Crystal & Space group & Method & Result \\
\hline
monoclinic barium calcium fluoride (BaCa2F6) & C2/m & r2SCAN & vibrational Helmholtz energy A_vib at 50 K 41 meV atom⁻¹; vibrational Helmholtz energy A_vib at 100 K 37 meV atom⁻¹; vibrational Helmholtz energy A_vib at 200 K 21 meV atom⁻¹; vibrational Helmholtz energy A_vib at 298 K -4 meV atom⁻¹; vibrational Helmholtz energy A_vib at 600 K -124 meV atom⁻¹; vibrational Helmholtz energy A_vib at 1000 K -341 meV atom⁻¹ \\
orthorhombic C6H6AgClO4 & Cmcm & r2SCAN+rVV10 & vibrational Helmholtz energy A_vib at 50 K 181 meV atom⁻¹; vibrational Helmholtz energy A_vib at 100 K 178 meV atom⁻¹; vibrational Helmholtz energy A_vib at 200 K 169 meV atom⁻¹; vibrational Helmholtz energy A_vib at 298 K 156 meV atom⁻¹; vibrational Helmholtz energy A_vib at 600 K 94 meV atom⁻¹; vibrational Helmholtz energy A_vib at 1000 K -28 meV atom⁻¹ \\
tetragonal CuMnO6Te & P4_2nm & r2SCAN+U & vibrational Helmholtz energy A_vib at 50 K 71 meV atom⁻¹; vibrational Helmholtz energy A_vib at 100 K 70 meV atom⁻¹; vibrational Helmholtz energy A_vib at 200 K 63 meV atom⁻¹; vibrational Helmholtz energy A_vib at 298 K 49 meV atom⁻¹; vibrational Helmholtz energy A_vib at 600 K -28 meV atom⁻¹; vibrational Helmholtz energy A_vib at 1000 K -185 meV atom⁻¹ \\
monoclinic Ca2GaGeN & P2_1/m & r2SCAN & vibrational Helmholtz energy A_vib at 50 K 40 meV atom⁻¹; vibrational Helmholtz energy A_vib at 100 K 37 meV atom⁻¹; vibrational Helmholtz energy A_vib at 200 K 22 meV atom⁻¹; vibrational Helmholtz energy A_vib at 298 K -4 meV atom⁻¹; vibrational Helmholtz energy A_vib at 600 K -123 meV atom⁻¹; vibrational Helmholtz energy A_vib at 1000 K -340 meV atom⁻¹ \\
Ba3LuRu2O9 & P63/mmc & r2SCAN & vibrational Helmholtz energy A_vib at 50 K 55 meV atom⁻¹; vibrational Helmholtz energy A_vib at 100 K 52 meV atom⁻¹; vibrational Helmholtz energy A_vib at 200 K 39 meV atom⁻¹; vibrational Helmholtz energy A_vib at 298 K 17 meV atom⁻¹; vibrational Helmholtz energy A_vib at 600 K -87 meV atom⁻¹; vibrational Helmholtz energy A_vib at 1000 K -281 meV atom⁻¹ \\
tetragonal Ba2GeS10Sb4 & P4_2/mbc & r2SCAN+rVV10 & vibrational Helmholtz energy A_vib at 50 K 32 meV atom⁻¹; vibrational Helmholtz energy A_vib at 100 K 27 meV atom⁻¹; vibrational Helmholtz energy A_vib at 200 K 6 meV atom⁻¹; vibrational Helmholtz energy A_vib at 298 K -26 meV atom⁻¹; vibrational Helmholtz energy A_vib at 600 K -166 meV atom⁻¹; vibrational Helmholtz energy A_vib at 1000 K -410 meV atom⁻¹ \\
NaCl-type lutetium(III) nitride & - & r2SCAN & vibrational Helmholtz energy A_vib at 50 K 54 meV atom⁻¹; vibrational Helmholtz energy A_vib at 100 K 52 meV atom⁻¹; vibrational Helmholtz energy A_vib at 200 K 40 meV atom⁻¹; vibrational Helmholtz energy A_vib at 298 K 19 meV atom⁻¹; vibrational Helmholtz energy A_vib at 600 K -82 meV atom⁻¹; vibrational Helmholtz energy A_vib at 1000 K -272 meV atom⁻¹ \\
tetragonal EuClF (europium(II) chloride fluoride) & P4/nmm & r2SCAN & vibrational Helmholtz energy A_vib at 50 K 31 meV atom⁻¹; vibrational Helmholtz energy A_vib at 100 K 27 meV atom⁻¹; vibrational Helmholtz energy A_vib at 200 K 8 meV atom⁻¹; vibrational Helmholtz energy A_vib at 298 K -22 meV atom⁻¹; vibrational Helmholtz energy A_vib at 600 K -156 meV atom⁻¹; vibrational Helmholtz energy A_vib at 1000 K -394 meV atom⁻¹ \\
vacancy-ordered double perovskite Cs2SnCl6 & Fm-3m & r2SCAN+rVV10 & vibrational Helmholtz energy A_vib at 50 K 25 meV atom⁻¹; vibrational Helmholtz energy A_vib at 100 K 18 meV atom⁻¹; vibrational Helmholtz energy A_vib at 200 K -8 meV atom⁻¹; vibrational Helmholtz energy A_vib at 298 K -45 meV atom⁻¹; vibrational Helmholtz energy A_vib at 600 K -201 meV atom⁻¹; vibrational Helmholtz energy A_vib at 1000 K -469 meV atom⁻¹ \\
orthorhombic cesium telluride (Cs2Te2) & Pbam & r2SCAN+rVV10 & vibrational Helmholtz energy A_vib at 50 K 10 meV atom⁻¹; vibrational Helmholtz energy A_vib at 100 K -2 meV atom⁻¹; vibrational Helmholtz energy A_vib at 200 K -42 meV atom⁻¹; vibrational Helmholtz energy A_vib at 298 K -94 meV atom⁻¹; vibrational Helmholtz energy A_vib at 600 K -298 meV atom⁻¹; vibrational Helmholtz energy A_vib at 1000 K -629 meV atom⁻¹ \\
Y6SeO12 & R-3 & r2SCAN & vibrational Helmholtz energy A_vib at 50 K 65 meV atom⁻¹; vibrational Helmholtz energy A_vib at 100 K 63 meV atom⁻¹; vibrational Helmholtz energy A_vib at 200 K 55 meV atom⁻¹; vibrational Helmholtz energy A_vib at 298 K 39 meV atom⁻¹; vibrational Helmholtz energy A_vib at 600 K -45 meV atom⁻¹; vibrational Helmholtz energy A_vib at 1000 K -213 meV atom⁻¹ \\
IrS4 & P21/c & r2SCAN+rVV10 & vibrational Helmholtz energy A_vib at 50 K 47 meV atom⁻¹; vibrational Helmholtz energy A_vib at 100 K 45 meV atom⁻¹; vibrational Helmholtz energy A_vib at 200 K 32 meV atom⁻¹; vibrational Helmholtz energy A_vib at 298 K 10 meV atom⁻¹; vibrational Helmholtz energy A_vib at 600 K -97 meV atom⁻¹; vibrational Helmholtz energy A_vib at 1000 K -296 meV atom⁻¹ \\
tetragonal BaZn2Sn2 intermetallic & P4/nmm & r2SCAN & vibrational Helmholtz energy A_vib at 50 K 18 meV atom⁻¹; vibrational Helmholtz energy A_vib at 100 K 11 meV atom⁻¹; vibrational Helmholtz energy A_vib at 200 K -18 meV atom⁻¹; vibrational Helmholtz energy A_vib at 298 K -59 meV atom⁻¹; vibrational Helmholtz energy A_vib at 600 K -228 meV atom⁻¹; vibrational Helmholtz energy A_vib at 1000 K -512 meV atom⁻¹ \\
rhombohedral zinc palladium oxide (ZnPdO3) & R-3 & r2SCAN & vibrational Helmholtz energy A_vib at 50 K 68 meV atom⁻¹; vibrational Helmholtz energy A_vib at 100 K 67 meV atom⁻¹; vibrational Helmholtz energy A_vib at 200 K 59 meV atom⁻¹; vibrational Helmholtz energy A_vib at 298 K 44 meV atom⁻¹; vibrational Helmholtz energy A_vib at 600 K -39 meV atom⁻¹; vibrational Helmholtz energy A_vib at 1000 K -204 meV atom⁻¹ \\
monoclinic AgBi2FO3 & P2_1/m & r2SCAN+rVV10 & vibrational Helmholtz energy A_vib at 50 K 41 meV atom⁻¹; vibrational Helmholtz energy A_vib at 100 K 37 meV atom⁻¹; vibrational Helmholtz energy A_vib at 200 K 18 meV atom⁻¹; vibrational Helmholtz energy A_vib at 298 K -10 meV atom⁻¹; vibrational Helmholtz energy A_vib at 600 K -137 meV atom⁻¹; vibrational Helmholtz energy A_vib at 1000 K -363 meV atom⁻¹ \\
monoclinic calcium vanadium fluoride (CaVF5) & C2/c & r2SCAN+U & vibrational Helmholtz energy A_vib at 50 K 52 meV atom⁻¹; vibrational Helmholtz energy A_vib at 100 K 50 meV atom⁻¹; vibrational Helmholtz energy A_vib at 200 K 38 meV atom⁻¹; vibrational Helmholtz energy A_vib at 298 K 17 meV atom⁻¹; vibrational Helmholtz energy A_vib at 600 K -86 meV atom⁻¹; vibrational Helmholtz energy A_vib at 1000 K -280 meV atom⁻¹ \\
monoclinic CaLaMnMoO6 & Pc & r2SCAN+U & vibrational Helmholtz energy A_vib at 50 K 57 meV atom⁻¹; vibrational Helmholtz energy A_vib at 100 K 55 meV atom⁻¹; vibrational Helmholtz energy A_vib at 200 K 45 meV atom⁻¹; vibrational Helmholtz energy A_vib at 298 K 26 meV atom⁻¹; vibrational Helmholtz energy A_vib at 600 K -70 meV atom⁻¹; vibrational Helmholtz energy A_vib at 1000 K -253 meV atom⁻¹ \\
MoTeSe & R3m & r2SCAN+rVV10 & vibrational Helmholtz energy A_vib at 50 K 33 meV atom⁻¹; vibrational Helmholtz energy A_vib at 100 K 29 meV atom⁻¹; vibrational Helmholtz energy A_vib at 200 K 12 meV atom⁻¹; vibrational Helmholtz energy A_vib at 298 K -16 meV atom⁻¹; vibrational Helmholtz energy A_vib at 600 K -146 meV atom⁻¹; vibrational Helmholtz energy A_vib at 1000 K -377 meV atom⁻¹ \\
orthorhombic Mg3V2O8 (magnesium orthovanadate) & Cmce & r2SCAN & vibrational Helmholtz energy A_vib at 50 K 78 meV atom⁻¹; vibrational Helmholtz energy A_vib at 100 K 78 meV atom⁻¹; vibrational Helmholtz energy A_vib at 200 K 72 meV atom⁻¹; vibrational Helmholtz energy A_vib at 298 K 59 meV atom⁻¹; vibrational Helmholtz energy A_vib at 600 K -14 meV atom⁻¹; vibrational Helmholtz energy A_vib at 1000 K -164 meV atom⁻¹ \\
monoclinic sodium osmium oxide (Na5OsO6) & C2/m & r2SCAN & vibrational Helmholtz energy A_vib at 50 K 59 meV atom⁻¹; vibrational Helmholtz energy A_vib at 100 K 57 meV atom⁻¹; vibrational Helmholtz energy A_vib at 200 K 48 meV atom⁻¹; vibrational Helmholtz energy A_vib at 298 K 30 meV atom⁻¹; vibrational Helmholtz energy A_vib at 600 K -62 meV atom⁻¹; vibrational Helmholtz energy A_vib at 1000 K -240 meV atom⁻¹ \\
B20 cobalt monosilicide & - & r2SCAN & vibrational Helmholtz energy A_vib at 50 K 54 meV atom⁻¹; vibrational Helmholtz energy A_vib at 100 K 53 meV atom⁻¹; vibrational Helmholtz energy A_vib at 200 K 45 meV atom⁻¹; vibrational Helmholtz energy A_vib at 298 K 29 meV atom⁻¹; vibrational Helmholtz energy A_vib at 600 K -61 meV atom⁻¹; vibrational Helmholtz energy A_vib at 1000 K -238 meV atom⁻¹ \\
tetragonal CrOF3 (chromium oxytrifluoride) & P4_1 & r2SCAN+U & vibrational Helmholtz energy A_vib at 50 K 67 meV atom⁻¹; vibrational Helmholtz energy A_vib at 100 K 65 meV atom⁻¹; vibrational Helmholtz energy A_vib at 200 K 55 meV atom⁻¹; vibrational Helmholtz energy A_vib at 298 K 37 meV atom⁻¹; vibrational Helmholtz energy A_vib at 600 K -55 meV atom⁻¹; vibrational Helmholtz energy A_vib at 1000 K -231 meV atom⁻¹ \\
NaTm(SO4)2 & P21/m & r2SCAN & vibrational Helmholtz energy A_vib at 50 K 90 meV atom⁻¹; vibrational Helmholtz energy A_vib at 100 K 88 meV atom⁻¹; vibrational Helmholtz energy A_vib at 200 K 78 meV atom⁻¹; vibrational Helmholtz energy A_vib at 298 K 62 meV atom⁻¹; vibrational Helmholtz energy A_vib at 600 K -20 meV atom⁻¹; vibrational Helmholtz energy A_vib at 1000 K -179 meV atom⁻¹ \\
monoclinic Sr2Nb2O7 (strontium pyroniobate) & C2/m & r2SCAN & vibrational Helmholtz energy A_vib at 50 K 62 meV atom⁻¹; vibrational Helmholtz energy A_vib at 100 K 59 meV atom⁻¹; vibrational Helmholtz energy A_vib at 200 K 47 meV atom⁻¹; vibrational Helmholtz energy A_vib at 298 K 27 meV atom⁻¹; vibrational Helmholtz energy A_vib at 600 K -73 meV atom⁻¹; vibrational Helmholtz energy A_vib at 1000 K -260 meV atom⁻¹ \\
monoclinic H6MgO16S4 & P2_1/c & r2SCAN+rVV10 & vibrational Helmholtz energy A_vib at 50 K 143 meV atom⁻¹; vibrational Helmholtz energy A_vib at 100 K 142 meV atom⁻¹; vibrational Helmholtz energy A_vib at 200 K 134 meV atom⁻¹; vibrational Helmholtz energy A_vib at 298 K 122 meV atom⁻¹; vibrational Helmholtz energy A_vib at 600 K 58 meV atom⁻¹; vibrational Helmholtz energy A_vib at 1000 K -71 meV atom⁻¹ \\
CuFeV2O7 & C2 & r2SCAN+U & vibrational Helmholtz energy A_vib at 50 K 68 meV atom⁻¹; vibrational Helmholtz energy A_vib at 100 K 66 meV atom⁻¹; vibrational Helmholtz energy A_vib at 200 K 55 meV atom⁻¹; vibrational Helmholtz energy A_vib at 298 K 37 meV atom⁻¹; vibrational Helmholtz energy A_vib at 600 K -55 meV atom⁻¹; vibrational Helmholtz energy A_vib at 1000 K -232 meV atom⁻¹ \\
CaCr2Al20 & Fd-3m & r2SCAN & vibrational Helmholtz energy A_vib at 50 K 44 meV atom⁻¹; vibrational Helmholtz energy A_vib at 100 K 42 meV atom⁻¹; vibrational Helmholtz energy A_vib at 200 K 31 meV atom⁻¹; vibrational Helmholtz energy A_vib at 298 K 10 meV atom⁻¹; vibrational Helmholtz energy A_vib at 600 K -96 meV atom⁻¹; vibrational Helmholtz energy A_vib at 1000 K -295 meV atom⁻¹ \\
monoclinic Tl2CrO4 (dithallium chromate) & C2/m & r2SCAN & vibrational Helmholtz energy A_vib at 50 K 54 meV atom⁻¹; vibrational Helmholtz energy A_vib at 100 K 47 meV atom⁻¹; vibrational Helmholtz energy A_vib at 200 K 23 meV atom⁻¹; vibrational Helmholtz energy A_vib at 298 K -9 meV atom⁻¹; vibrational Helmholtz energy A_vib at 600 K -144 meV atom⁻¹; vibrational Helmholtz energy A_vib at 1000 K -380 meV atom⁻¹ \\
tetragonal AgFSeSr & P4/nmm & r2SCAN & vibrational Helmholtz energy A_vib at 50 K 26 meV atom⁻¹; vibrational Helmholtz energy A_vib at 100 K 20 meV atom⁻¹; vibrational Helmholtz energy A_vib at 200 K -4 meV atom⁻¹; vibrational Helmholtz energy A_vib at 298 K -39 meV atom⁻¹; vibrational Helmholtz energy A_vib at 600 K -190 meV atom⁻¹; vibrational Helmholtz energy A_vib at 1000 K -450 meV atom⁻¹ \\
monoclinic Ca6S5Se & C2/m & r2SCAN & vibrational Helmholtz energy A_vib at 50 K 36 meV atom⁻¹; vibrational Helmholtz energy A_vib at 100 K 33 meV atom⁻¹; vibrational Helmholtz energy A_vib at 200 K 18 meV atom⁻¹; vibrational Helmholtz energy A_vib at 298 K -7 meV atom⁻¹; vibrational Helmholtz energy A_vib at 600 K -127 meV atom⁻¹; vibrational Helmholtz energy A_vib at 1000 K -345 meV atom⁻¹ \\
hexagonal calcium platinum germanide (Ca2PtGe3) & P6/mmm & r2SCAN & vibrational Helmholtz energy A_vib at 50 K 27 meV atom⁻¹; vibrational Helmholtz energy A_vib at 100 K 22 meV atom⁻¹; vibrational Helmholtz energy A_vib at 200 K 1 meV atom⁻¹; vibrational Helmholtz energy A_vib at 298 K -32 meV atom⁻¹; vibrational Helmholtz energy A_vib at 600 K -176 meV atom⁻¹; vibrational Helmholtz energy A_vib at 1000 K -427 meV atom⁻¹ \\
monoclinic magnesium cadmium telluride (Mg2CdTe3) & Cc & r2SCAN+rVV10 & vibrational Helmholtz energy A_vib at 50 K 25 meV atom⁻¹; vibrational Helmholtz energy A_vib at 100 K 18 meV atom⁻¹; vibrational Helmholtz energy A_vib at 298 K -46 meV atom⁻¹; vibrational Helmholtz energy A_vib at 600 K -204 meV atom⁻¹; vibrational Helmholtz energy A_vib at 1000 K -473 meV atom⁻¹ \\